Calculated properties

[HSE06] FrTlO [C2/m]: calculated E_g (direct) = 2.29 eV, calculated fundamental gap including spin–orbit effects = 1.90 eV, calculated minimum direct band gap with spin-orbit coupling = 2.25 eV
[HSE06] amorphous Hf₂Si₂N₂O₅, Pt at the Si position (Pt_{Si}), site-averaged (remark: this method missed its lab check in oxides; a learned potential made the glass; only 3 of 6 sites gave a value): 0 → +1 charge transition level above the valence band top, atoms fixed in the relaxed structure of charge state 0 = 0.21 eV, 0 → +1 charge transition level below the conduction band bottom, atoms fixed in the relaxed structure of charge state 0 = 4.26 eV
[r²SCAN] CsAc(SO₄)₂ [P2₁/m]: electron effective mass for density of states calculations = 0.50 m_0, electron effective density of states (Nc) at room temperature = 8.9e+18 per cm³, splitting between the lowest and second-lowest conduction bands = 0.61 eV, m_h = 7.1 m_0, hole density-of-states effective mass = 8.8 m_0, effective valence band density of states (300 K) = 6.6e+20 per cm³
[r²SCAN+rVV10] Sr2LaO3 [Immm]: bulk modulus = 110 GPa
[r²SCAN with HSE06 band edges] Ag₆Mo₁₀O₃₃ [P1̄], C at the O position (C_{O}), Wyckoff site 2i, x = 0.19, y = 0.18, z = 0.52: zero-phonon line energy E_ZPL for capture of a hole by the defect with charge +1 = 1.63 eV, relaxation energy E_rel (hole capture, initial charge +1) = 0.76 eV, mean phonon energy ħω for hole capture at q = +1 = 80 meV, classical barrier ΔE_b for non-radiative hole capture in the +1 charge state = 0.25 eV, emission peak energy for radiative hole capture in charge state +1 = 0.87 eV, emission linewidth at room temperature for hole capture by the +1 charge state = 0.61 eV
[r²SCAN+rVV10] titanium tetrafluoride (TiF₄) [Pnma]: bulk modulus = 32 GPa
[HSE06] monoclinic aluminum niobate, Mg at the Al position (Mg_{Al}) (remark: further charges may be stable): (0/-1) acceptor level above the valence band = 1.21 eV, (0/-1) acceptor level below the conduction band = 3.46 eV
[HSE06 with spin–orbit coupling] monoclinic silicon arsenide: intrinsic thermopower along the most conductive direction at 900 K = 284 uV/K, thermopower S at 900 K (undoped, direction of second-highest electrical conductivity) = -457 uV/K, S (undoped, third-best conducting axis, 900 K) = -886 uV/K
[HSE12s] LaRuSi₃ [I4mm]: DOS within ~0.2 eV of E_F = 0.295 states/eV per atom
[r²SCAN] TaMoIr₂ [Cmmm]: volume per atom = 15.3 Å^3/atom
[HSE06] Cd₂BO₃F [R3̄c]: bulk modulus = 69 GPa
[r²SCAN with spin–orbit coupling] Sr₄Bi₃F₁₇ [P1]: valence-band spin-splitting energy = 0.00 meV, conduction-band spin splitting Δ_c = 29 meV, spin-splitting coefficient α for conduction electrons = 0.13 eV Å
[r²SCAN] Hf₃ZrO₈ [P1̄]: bulk modulus = 190 GPa
[r²SCAN] HoCrB4 [Pbam] (remark: metallic, and in good metals electrons carry most of the heat): K/μ = 0.97, longitudinal wave speed c_L = 8.19 km s⁻¹, transverse wave speed c_T = 5.40 km s⁻¹, average speed of sound = 5.91 km s⁻¹, θ_Debye = 825 K, minimum lattice thermal conductivity κ_min = 2.3 W m⁻¹ K⁻¹
[MACE-MPA-0 (machine-learned potential)] In₂SnO [P6₃/mmc]: bulk modulus = 51 GPa
[r²SCAN] amorphous Si₃₇.₉B₂O₂₂.₈N₃₇.₃ (remark: a learned potential made the glass): low-frequency dielectric constant = 6.71
[MACE-MPA-0 (machine-learned potential)] Ti₃NbC₃ [Cmcm]: bulk modulus = 243 GPa
[r²SCAN] MgEr on top of BAs (001): specific interfacial energy = -1.44 J m-2
[r²SCAN] Pt₃In on top of ZnO (0001): specific interfacial energy = 0.83 J m-2
[HSE06] zirconium monosulfide (ZrS) [I4₁md], (1 0 1) face, terminated by a half-occupied layer of S, with Zr beneath, from the bulk band edges: surface ionization energy = 3.72 eV
[r²SCAN+rVV10 with HSE06 band edges] alpha-arsenic telluride [C2/m], As-site vacancy (V_{As}), Wyckoff 4i, x = 0.12, y = 0, z = 0.44, growth conditions giving the defect its lowest formation energy (remark: From another starting structure this defect rearranged the whole cell, so a lower form exists, its energies are upper limits, and its levels may be wrong): midgap formation energy = 0.84 eV
[N12] LiNbO3-type zinc metagermanate, Re at the Ge position (Re_{Ge}), 1 in every 8 substituted (remark: doubtful: it includes the strain energy of another functional's geometry): substitution energy E_sub = 2.39 eV
[r²SCAN+rVV10] C₇H₁₃NO₈ [P2₁]: volume per atom = 8.4 Å^3/atom
[r²SCAN] Ge5V6O25 [R-3]: calculated energy band gap = 2.82 eV
[r²SCAN+rVV10 with HSE06 band edges] GaAs (110) (F4̄3m) with a RbLuSe₂ (112̄0) (R3̄m) overlayer, lattice match 3: valence band offset ΔE_v (positive if lower in GaAs) = -0.702 eV, conduction band offset ΔE_c (positive if lower in GaAs) = 0.647 eV
[HSE06 with spin–orbit coupling] La3SbO7 [Cmcm], holes: thermoelectric power at 600 K and a carrier density of 1e+18 cm⁻³ = 710 uV/K, thermoelectric power at 600 K and a carrier density of 1e+19 cm⁻³ = 512 uV/K, thermoelectric power at 600 K and a carrier density of 1e+20 cm⁻³ = 315 uV/K, thermoelectric power at 600 K and a carrier density of 1e+21 cm⁻³ = 131 uV/K
[PBEsol] SnPtS₂Se₂ [Imm2]: calculated energy band gap = 0.36 eV
[r²SCAN] BaTiV2O8 [C2/m]: rigidity modulus = 31.3 GPa, elastic modulus (E) = 78.8 GPa, Poisson's ratio = 0.26, crystallographic density D_x = 3.74 g cm⁻³, bulk modulus = 43.9 GPa, A^U = 1.6
[r²SCAN] ZrGa₂Al [P4/mmm]: occupation n_3p per Al atom = 1.9, occupied Al 3p band center relative to the Fermi level = -4.43 eV
[GLLB-SC] zirconium molybdate (ZrMo₂O₈) [P3̄m1]: effective mass of electrons = 1.08 m_0
[r²SCAN+rVV10] Fd-3m LaPt2(100) on C2/c Cu6Sn5(001): work of separation (WoS) = 2.46 J m-2, shortest film–substrate distance = 2.50 Å, contact potential V_c = -1.11 eV
[r²SCAN] CaMgZn2O4 [Cmc21]: crystallographic density D_x = 4.13 g cm⁻³, formation energy ΔE_cp relative to the most competing phases = 91 meV/atom, energy of cohesion = 4.54 eV atom⁻¹